Simulation summary

Crystal  Symmetry  Functional  Result
Sc2Pd3Ga  P-3m1  DFT-r2SCAN  resistivity times mean free path along worst axis 13.9 ×10⁻¹⁶ Ω m²
Ti8NiCu3  P4/mmm  DFT-r2SCAN  resistivity times mean free path along worst axis 34.2 ×10⁻¹⁶ Ω m²
MnPt5  P4/mmm  DFT-r2SCAN  resistivity times mean free path along worst axis 18.4 ×10⁻¹⁶ Ω m²
Ca2Mn2C2N  C2/m  DFT-r2SCAN  resistivity times mean free path along worst axis 929 ×10⁻¹⁶ Ω m²
PdCu4Ga  P-3m1  DFT-r2SCAN  resistivity times mean free path along worst axis 8.81 ×10⁻¹⁶ Ω m²
CaMgIn  P63/mmc  DFT-r2SCAN  resistivity times mean free path along worst axis 25.6 ×10⁻¹⁶ Ω m²
La4YMg  P4/mmm  DFT-r2SCAN  resistivity times mean free path along worst axis 33.2 ×10⁻¹⁶ Ω m²; spin polarisation of current 22 %
Ca2PdP2  C2/m  DFT-r2SCAN  resistivity times mean free path along worst axis 74.5 ×10⁻¹⁶ Ω m²